{"formula": "In₃Pd₈Ni", "sg": "No. 69", "case": "u: 7.2, double counting: fixed, kelvin: 600", "xc": "PBEsol+DMFT at 600 K with U = 7.2 eV and a fixed double counting", "magnetic ions' share of the states at the poorer edge of the gap by DMFT, taken as 0 if there is no gap or a wide band sets it [%]": 0.00}
{"formula": "Na2Mn2S3", "sg": "C2/c", "xc": "r²SCAN+DMFT at 600 K", "magnetic ions' share of the states at the poorer edge of the gap by DMFT, taken as 0 if there is no gap or a wide band sets it [%]": 38}
{"formula": "CrTi₃O", "sg": "No. 221", "case": "j: 0.55, double counting: fixed, bands: pbesol, kelvin: 600", "xc": "PBEsol+DMFT at 600 K with J = 0.55 eV and a fixed double counting", "magnetic ions' share of the states at the poorer edge of the gap by DMFT, taken as 0 if there is no gap or a wide band sets it [%]": 0.00}
{"formula": "Co₂Te₃", "sg": "No. 148", "case": "double counting: fixed, bands: pbesol, kelvin: 600", "xc": "PBEsol+DMFT at 600 K with a fixed double counting", "magnetic ions' share of the states at the poorer edge of the gap by DMFT, taken as 0 if there is no gap or a wide band sets it [%]": 0.00}